DFT results

NbMg2N3 [No. 15]; r2SCAN; modulus of elasticity in shear: 76 GPa; Young's modulus: 196 GPa
PbPtBaF [No. 129]; r2SCAN; modulus of elasticity in shear: 14 GPa; Young's modulus: 37 GPa
Ag6Te [P4/mmm]; r2SCAN+rVV10; modulus of elasticity in shear: 19 GPa; Young's modulus: 54 GPa
ZrHgO3 [No. 167]; r2SCAN; modulus of elasticity in shear: 69.5 GPa; Young's modulus: 185 GPa
Ru5Ta3Ti2 [No. 166]; PBE; modulus of elasticity in shear: 38.6 GPa; Young's modulus: 110 GPa
cadmium metatitanate [No. 33]; r2SCAN; modulus of elasticity in shear: 81 GPa; Young's modulus: 209 GPa; vs experiment: CdTiO3 (perovskite, Pnma): shear modulus 98 GPa (isotropic aggregate)
IrGe [No. 62]; r2SCAN; modulus of elasticity in shear: 68.2 GPa; Young's modulus: 182 GPa
zinc monoxide; r2SCAN; modulus of elasticity in shear: 42 GPa; Young's modulus: 115 GPa; vs experiment: shear modulus 44.2 GPa, Young's modulus 123 GPa (298 K, isotropic average from single-crystal elastic constants)
SrIr2GeAs [P4/nmm]; r2SCAN; modulus of elasticity in shear: 42 GPa; Young's modulus: 104 GPa
dicopper sulfide [No. 15]; r2SCAN; modulus of elasticity in shear: 21 GPa; Young's modulus: 56 GPa
SnNi2Sb [No. 187]; r2SCAN; modulus of elasticity in shear: 60 GPa; Young's modulus: 155 GPa
ordered K0.5Na1.5P3 [No. 42]; r2SCAN+rVV10; modulus of elasticity in shear: 13 GPa; Young's modulus: 33 GPa
CsSbTe2 [No. 166]; r2SCAN+rVV10; modulus of elasticity in shear: 17 GPa; Young's modulus: 42 GPa
Be2ZnO3 [No. 9]; r2SCAN; modulus of elasticity in shear: 104 GPa; Young's modulus: 265 GPa
VRh3Ge2 [Pmc21]; r2SCAN; modulus of elasticity in shear: 68 GPa; Young's modulus: 181 GPa
SnCuSc [No. 216]; r2SCAN; modulus of elasticity in shear: 62 GPa; Young's modulus: 152 GPa
BaBO2Cl [P21]; r2SCAN+rVV10; modulus of elasticity in shear: 22 GPa; Young's modulus: 57 GPa
C15 ScIr2 [Fd-3m]; PBE; modulus of elasticity in shear: 101 GPa; Young's modulus: 263 GPa
RbNi2AlO6 [P-31m]; r2SCAN+rVV10; modulus of elasticity in shear: 36 GPa; Young's modulus: 94 GPa
AuCu2RbTe2 [No. 12]; r2SCAN+rVV10; modulus of elasticity in shear: 17 GPa; Young's modulus: 44 GPa
rock-salt mercury polonide; r2SCAN+rVV10; modulus of elasticity in shear: 17 GPa; Young's modulus: 46 GPa
KScC2O6 [No. 148]; r2SCAN; modulus of elasticity in shear: 26 GPa; Young's modulus: 67 GPa